DFT results

Crystal	Space group	Functional	Result
Mg3Ru2IrSn3	P-62m	DFT-r2SCAN	formation energy -0.2 eV/atom
BaPdP	P213, cubic	DFT-r2SCAN	principal EFG component Vzz at the Ba site -4.78 ×10²¹ V/m²; Ba quadrupolar asymmetry parameter ηQ 0.00; Ba quadrupolar coupling constant CQ (absolute value) 27.3 MHz; highest ν_NQR(Ba) 13.6 MHz; principal EFG component Vzz at the P site -1.70 ×10²¹ V/m²; P quadrupolar asymmetry parameter ηQ 0.00